Computed values

ScAgTe2 (R3m) by r2SCAN → volume of the unit cell (hexagonal axes, Z = 3) 351.6 Å³, volume per atom 29.30 Å³
PdPt<sub>4</sub>Zn<sub>5</sub> (P4/mmm, #123) by r2SCAN → unit cell volume 141.0 Å³, number of atoms in the cell 10
NaLiPaS3 (P21/m) by r2SCAN → conventional cell volume 271.6 Å³, number of formula units Z 2
ZnB2GeO6 (#148) by r2SCAN → unit cell volume (hexagonal axes) 262.1 Å³, number of formula units Z 3
Cs4Na2PAs (P-6m2) by LDA → conventional cell volume (8 atoms) 282.3 Å³, volume per atom 35.29 Å³
TiTaCN (P4/mmm) by MACE-MPA-0 (machine-learned potential) → volume of the unit cell 41.34 Å³, number of atoms in the cell 4
Cs<sub>3</sub>Bi<sub>2</sub>I<sub>6</sub>Cl<sub>3</sub> (P-3m1, #164) by SCAN → unit cell volume 600.3 Å³, number of atoms in the cell 14
B<sub>2</sub>PSb (R3m, #160) by MACE-MPA-0+D3(BJ) (machine-learned potential) → unit cell volume (hexagonal axes, 24 atoms) 355.0 Å³